r2SCAN+rVV10 gives Ac(OH)2I in P21/m a conventional cell volume of 200.2 Å³ and a number of formula units Z of 2. r²SCAN gives Na4Mn3NbS8 in R-3m a conventional cell volume (hexagonal axes, Z = 3) of 917.3 Å³ and a volume per atom of 19.11 Å³. SevenNet-l3i5 (machine-learned potential) gives V4Rh in C2/m a conventional cell volume of 135.7 Å³ and a number of atoms in the cell of 10. r²SCAN predicts that CuCo3Al2 in P4/mmm (remark: doubtful) has a conventional cell volume of 67.88 Å³, a number of atoms in the cell of 6 and a volume per atom of 11.31 Å³. PBEsol gives Ta4Ru2N3 in C2/m a conventional cell volume of 224.8 Å³ and a number of formula units Z of 2. PBEsol predicts that Pb6S5Te in C2/m has a conventional cell volume (24 atoms) of 648.7 Å³ and a volume per atom of 27.03 Å³. r²SCAN predicts that ZrTi2O in Cmmm has a conventional cell volume (Z = 2) of 118.8 Å³. revPBE gives LiMg in P4/mmm a conventional cell volume of 41.65 Å³, a number of atoms in the cell of 2 and a volume per atom of 20.82 Å³. r²SCAN predicts that Ti2C in Fd-3m has a conventional cell volume of 640.8 Å³ and a number of formula units Z of 16. r²SCAN predicts that V3Mn2Pd in P4/mmm has a conventional cell volume of 75.02 Å³ and a number of formula units Z of 1. PBE gives ThAu2Sn in Fm-3m a conventional cell volume of 374.2 Å³, a number of atoms in the cell of 16 and a volume per atom of 23.39 Å³. r²SCAN predicts that SrFe2S3 in Pm has a conventional cell volume of 261.5 Å³ and a number of atoms in the cell of 12. PBE+D3 predicts that CsRbF2 in P4/mmm has a conventional cell volume of 101.9 Å³, a number of formula units Z of 1 and a volume per atom of 25.48 Å³. PBEsol predicts that Ti3Ru4Zn in R-3m has a conventional cell volume (hexagonal axes, Z = 3) of 332.2 Å³ and a volume per atom of 13.84 Å³. r²SCAN predicts that ZrTi5Zn2In4 in I4mm has a conventional cell volume (24 atoms) of 437.2 Å³. rigid-ion Morse (force field) gives Zn2SnO4 in Cmmm a conventional cell volume of 162.6 Å³, a number of atoms in the cell of 14 and a volume per atom of 11.61 Å³. MACE-MPA-0 (machine-learned potential) gives Al2Ge in I4/mcm a conventional cell volume of 221.9 Å³, a number of formula units Z of 4 and a volume per atom of 18.49 Å³. PBEsol gives Cr2InB2 in Cmmm a conventional cell volume (10 atoms) of 105.7 Å³. PET-OMAD-S (machine-learned potential) gives Cu2AlInSe4 in I-4 a conventional cell volume (16 atoms) of 362.5 Å³. r2SCAN+D3(BJ) predicts that pyrochlore Lu2Zr2O7 in Fd-3m has a conventional cell volume (Z = 8) of 1115 Å³. r2SCAN+rVV10 gives Al2SnAs2 in R-3m a conventional cell volume (hexagonal axes) of 351.9 Å³, a number of formula units Z of 3 and a volume per atom of 23.46 Å³. PET-OMAD-S+D3(BJ) (machine-learned potential) gives Li3VTe4 in P-43m a conventional cell volume of 229.8 Å³ and a number of formula units Z of 1. BEEF-vdW predicts that Hf in R-3m has a conventional cell volume (hexagonal axes, 9 atoms) of 202.9 Å³. r²SCAN gives NbRu2 in P63/mmc a conventional cell volume of 184.5 Å³, a number of formula units Z of 4 and a volume per atom of 15.38 Å³. SevenNet-l3i5 (machine-learned potential) gives WN in P-62m a conventional cell volume (Z = 3) of 66.59 Å³ and a volume per atom of 11.10 Å³. r2SCAN+D3 predicts that chalcopyrite CuGaSe2 has a conventional cell volume of 343.2 Å³ and a number of formula units Z of 4. HSE06 predicts that BaCoTe2O8 in C2/m has a conventional cell volume of 404.0 Å³, a number of atoms in the cell of 24 and a volume per atom of 16.83 Å³. PBEsol gives Zr2Ag3 in I4/mmm a conventional cell volume of 189.9 Å³ and a number of formula units Z of 2. r2SCAN+rVV10 gives PdSe in R-3m a conventional cell volume (hexagonal axes) of 232.0 Å³ and a number of formula units Z of 6. r²SCAN predicts that YGaTe in P-3m1 has a conventional cell volume of 177.4 Å³ and a number of atoms in the cell of 6. r²SCAN predicts that K3CuO2 in P41212 has a conventional cell volume of 966.2 Å³, a number of formula units Z of 8 and a volume per atom of 20.13 Å³. HSE06 gives half-Heusler LiCdP in F-43m a conventional cell volume of 226.1 Å³ and a number of formula units Z of 4.